Calculated properties

- sodium lithium manganese nitride (NaLi3MnN3) [R-3, no. 148]: HSE06 calculated single-spin-channel band gap 3.71 eV
- Cu3Mn4S8 [Cm]: HSE06 calculated single-spin-channel band gap 2.21 eV
- calcium iron nitride (Ca8Fe3N8) [C2/m, no. 12]: HSE06 calculated single-spin-channel band gap 1.75 eV
- sodium manganese protactinium selenide (Na4Mn3PaSe8) [R-3m, no. 166]: HSE06 calculated single-spin-channel band gap 2.78 eV
- francium rubidium mercury fluoride (Fr4RbHg3F12) [Im-3m, no. 229]: HSE06 calculated single-spin-channel band gap 4.28 eV
- mattagamite (CoTe2): HSE06 calculated single-spin-channel band gap 1.36 eV
- silver palladium fluoride (Ag7PdF12) [R-3, no. 148]: HSE06 calculated single-spin-channel band gap 1.66 eV
- rubidium barium iron chloride (RbBaFe2Cl8) [C2/m, no. 12]: HSE06 calculated single-spin-channel band gap 5.88 eV
- NaNi(CO3)2 [R-3, no. 148]: HSE06 calculated single-spin-channel band gap 5.47 eV
- NiCoSb2S2 [P21, no. 4]: HSE06 calculated single-spin-channel band gap 1.86 eV
- BaMn3(BO3)4 [R32, no. 155]: HSE06 calculated single-spin-channel band gap 4.85 eV
- strontium iron tin oxide (Sr3Fe2SnO9) [P-3m1, no. 164]: HSE06 calculated single-spin-channel band gap 2.72 eV
- barium gadolinium platinum oxide (Ba4GdPt3O12) [C2/m, no. 12]: HSE06 calculated single-spin-channel band gap 3.88 eV
- thallium manganese tin sulfide (Tl2Mn2SnS6) [C2/m, no. 12]: HSE06 calculated single-spin-channel band gap 1.37 eV
- cobalt platinum oxide (CoPtO4) [P21/c, no. 14]: HSE06 calculated single-spin-channel band gap 2.14 eV
- lithium strontium iron nitride (Li3SrFeN3) [R-3, no. 148]: HSE06 calculated single-spin-channel band gap 3.08 eV
- Ag2AsO4 [Fddd, no. 70]: HSE06 calculated single-spin-channel band gap 2.73 eV
- Mn3O5F [P2/m, no. 10]: HSE06 calculated single-spin-channel band gap 3.50 eV
- cesium cadmium manganese bromide (CsCdMn2Br8) [P-3, no. 147]: HSE06 calculated single-spin-channel band gap 4.68 eV
- cobalt rhodium fluoride (CoRh2F11) [Iba2, no. 45]: HSE06 calculated single-spin-channel band gap 3.83 eV
- thallium silver manganese bromide (Tl2AgMnBr6) [C2/m, no. 12]: HSE06 calculated single-spin-channel band gap 4.12 eV
- NaHg3F8 [Pm-3m]: HSE06 calculated single-spin-channel band gap 4.00 eV
- sodium neptunium selenide (Na5NpSe6) [C2/m, no. 12]: HSE06 calculated single-spin-channel band gap 3.12 eV
- magnesium aluminum oxide (Mg5Al7O16) [P2/m, no. 10]: HSE06 calculated single-spin-channel band gap 7.15 eV